{"formula": "Cl4 Cr1 Rb2", "sg": "I4/mmm", "case": "(0 0 1) surface plane, 7.9 Å thick film", "xc": "hybrid DFT (HSE06)", "surface IP [eV]": 3.0}
{"formula": "Br1 Cl4 P1", "sg": "P4/nmm", "case": "(1 0 0) surface plane", "xc": "r2SCAN+rVV10", "surface IP [eV]": 5.8}
{"formula": "β-HfB₂O₅", "case": "(0 1 1) surface plane", "xc": "DFT (r2SCAN)", "surface IP [eV]": 7.3}
{"formula": "Cd3 S1 Te3 Zn1", "sg": "R3m", "case": "(112̄0) surface plane, 6.6 Å thick film", "xc": "DFT (r2SCAN)", "surface IP [eV]": 5.6}
{"formula": "F3 In1", "sg": "Cmcm", "case": "(1 1 0) surface plane", "xc": "DFT (r2SCAN)", "surface IP [eV]": 9.9}
{"formula": "kermesite (Sb₂OS₂)", "case": "(1 1̄ 0) surface plane, top layer S, then half a plane of Sb, SbO and S, from the bulk band edges", "xc": "r2SCAN+rVV10", "surface IP [eV]": 5.9}
{"formula": "Ba2Cd3O5", "sg": "C2/m", "case": "(10-3) surface", "xc": "DFT (r2SCAN)", "surface IP [eV]": 4.3}
{"formula": "Ba1 O3 Ti1", "sg": "C222₁", "case": "(0 0 1) surface plane, top layer BaO₂ (out of BaO₃), then Ti, from the bulk band edges", "xc": "DFT (r2SCAN)", "surface IP [eV]": 4.7}
{"formula": "F5 Ga1 Mg1", "sg": "C222₁", "case": "(0 1 0) surface plane, top layer 2 F, then Mg, from the bulk band edges", "xc": "DFT (r2SCAN)", "surface IP [eV]": 8.3}
{"formula": "As1 F6 K1", "sg": "R3̄m", "case": "(112̄0) surface plane, 7.5 Å thick film", "xc": "WC", "surface IP [eV]": 9.5}
{"formula": "Nb1 O6 Sc1 Sr2", "sg": "P2₁/c", "case": "(0 1 0) surface plane, top layer 2 O, then Sr₂ScNbO₂, from the bulk band edges", "xc": "hybrid DFT (HSE06)", "surface IP [eV]": 7.3}
{"formula": "Hf3 S3 Se2 Te1", "sg": "Cm", "case": "two-dimensional (2D) nanosheet, number of layers: 2", "xc": "r2SCAN+D3(BJ)", "remark": "doubtful", "surface IP [eV]": 5.3}